DFT results

We ran r2SCAN meta-GGA on La2Au2Al intermetallic (No. 12) (remark: metallic, and in good metals electrons carry most of the heat) and found that its B/G ratio is 4.13, its longitudinal wave velocity is 3.20 km s⁻¹, its S-wave velocity V_S is 1.37 km s⁻¹, its average speed of sound is 1.55 km s⁻¹, its Θ_D is 157 K and its glass limit of κ_lat is 0.38 W m⁻¹ K⁻¹.
We ran r2SCAN+rVV10 on YbBr2 (Pbcn) and found that its B/G ratio is 2.68, its longitudinal wave velocity is 2.78 km s⁻¹, its S-wave velocity V_S is 1.39 km s⁻¹, its average speed of sound is 1.56 km s⁻¹, its Θ_D is 146 K and its glass limit of κ_lat is 0.31 W m⁻¹ K⁻¹.